Calculated properties

Formula; Space group; Theory; Remark; Result
monoclinic lithium metaborate; -; r²SCAN+D4; -; volume of the unit cell (16 atoms) 144.5 Å³
Zr3Au2Al; P4/mmm; r²SCAN; -; "volume of the unit cell 116.0 Å³; number of atoms in the cell 6; volume per atom 19.33 Å³"
zircon-type terbium phosphate; -; r²SCANh; -; "volume of the unit cell 288.2 Å³; number of atoms in the cell 24"
Mn5SiP3; C2/c, monoclinic; GGA-PBE; -; "volume of the unit cell (36 atoms) 459.4 Å³; volume per atom 12.76 Å³"
Ta5NbCN2; P3m1, trigonal; GGA-PBEsol; -; "volume of the unit cell (Z = 1) 120.4 Å³; volume per atom 13.37 Å³"
gold dioxide; Fd-3m, cubic; GGA-PBE; -; volume of the unit cell (Z = 16) 803.5 Å³
yttrium scandate; R-3c, rhombohedral; r²SCAN; -; volume of the unit cell (hexagonal axes, Z = 6) 373.4 Å³
Al3As3Si3SeS2; P31m, trigonal; HSE06+D3; -; "volume of the unit cell (12 atoms) 279.9 Å³; volume per atom 23.33 Å³"
Cu2SnO4; I-42m, tetragonal; r²SCAN; -; volume of the unit cell (14 atoms) 172.5 Å³
ScVSb; Pnma; r²SCAN; -; volume of the unit cell (Z = 4) 243.7 Å³
Sn5CdS6; C2/m; GGA-PBEsol; -; volume of the unit cell (Z = 2) 556.0 Å³
NaSrCoF6; P1, triclinic; PBE+U; -; "volume of the unit cell 274.3 Å³; number of formula units Z 2"
Mg2CdO3; C2/m, monoclinic; r²SCAN+rVV10; -; "volume of the unit cell 253.2 Å³; number of atoms in the cell 24"
BaCaHg2Al2; P-3m1; HSE; -; "volume of the unit cell 162.8 Å³; number of formula units Z 1; volume per atom 27.14 Å³"
Hf2ZrTiO8; Pmm2, orthorhombic; GGA-PBEsol; -; "volume of the unit cell 127.7 Å³; number of atoms in the cell 12"
TiZnGa; P63/mmc; r²SCAN; -; "volume of the unit cell 90.35 Å³; number of atoms in the cell 6; volume per atom 15.06 Å³"
rhombohedral antimony; R-3m, rhombohedral; r²SCAN; -; volume of the unit cell (hexagonal axes, 6 atoms) 188.9 Å³
PbMg2ZnTe4; Pmm2, orthorhombic; GGA-PBEsol; -; "volume of the unit cell (8 atoms) 275.1 Å³; volume per atom 34.39 Å³"
Rb2LiAlF6; R-3m, rhombohedral; r²SCAN+rVV10; -; volume of the unit cell (hexagonal axes, Z = 6) 790.8 Å³
MnIrB; Pnma, orthorhombic; r²SCAN; -; "volume of the unit cell 139.2 Å³; number of atoms in the cell 12"
AuCd4; I4/mmm, tetragonal; r²SCAN; -; volume of the unit cell (10 atoms) 205.6 Å³
Ta2NbWS8; P-1, triclinic; GGA-PBE; doubtful: it relaxed to a cell whose proportions differ from the given one's by over 8%; volume of the unit cell (Z = 1) 231.6 Å³
Pt2Ru3; I4/mmm, tetragonal; SevenNet-0 (machine-learned potential); -; "volume of the unit cell (10 atoms) 148.6 Å³; volume per atom 14.86 Å³"
Mg6Au5Ge; Cmmm, orthorhombic; r²SCAN; -; "volume of the unit cell 424.8 Å³; number of formula units Z 2"
V3AuN; Pm-3m, cubic; GGA-PBEsol; -; "volume of the unit cell 60.30 Å³; number of atoms in the cell 5; volume per atom 12.06 Å³"
HfInSe2; R-3m, rhombohedral; r²SCAN; -; volume of the unit cell (hexagonal axes, 12 atoms) 332.5 Å³
SrAgTeF; P4/nmm, tetragonal; r²SCAN; -; volume of the unit cell (8 atoms) 181.9 Å³
Pt7Ag; Fm-3m, cubic; GGA-PBEsol; -; "volume of the unit cell 484.5 Å³; number of formula units Z 4; volume per atom 15.14 Å³"
Ni3Zn; Pm-3m, cubic; r²SCAN; -; "volume of the unit cell 44.08 Å³; number of formula units Z 1"
InGa3As2Sb2; P3m1, trigonal; AM05; -; "volume of the unit cell 220.6 Å³; number of atoms in the cell 8; volume per atom 27.57 Å³"
Ir5Ni; P4/mmm, tetragonal; SevenNet-0 (machine-learned potential); -; "volume of the unit cell 83.67 Å³; number of formula units Z 1; volume per atom 13.95 Å³"
W3Te5O; Cm; rVV10; -; "volume of the unit cell 450.1 Å³; number of formula units Z 2"